{"formula": "Ca2Cl9Rb3Sr", "sg": "P-3m1", "xc": "r2SCAN+rVV10", "basal-plane hole effective mass [m₀]": 2.4, "effective mass of holes in the c direction [m₀]": 2.7}
{"formula": "La2ICl5", "sg": "Pm", "xc": "r2SCAN+rVV10", "mh* (∥ b) [m₀]": 1.9, "hole effective mass at 5° from [101] [m₀]": 2.6, "hole effective mass at 2° from [10−1] [m₀]": 9.1}
{"formula": "Cl4F2IrK2", "sg": "I4/mmm", "xc": "r²SCAN", "basal-plane hole effective mass [m₀]": 5.4, "effective mass of holes in the c direction [m₀]": 3.0}
{"formula": "Ca2Ti6O11N2", "sg": "Cm", "xc": "r²SCAN", "mh* (∥ b) [m₀]": 0.42, "effective mass of holes in the c direction [m₀]": 3.4}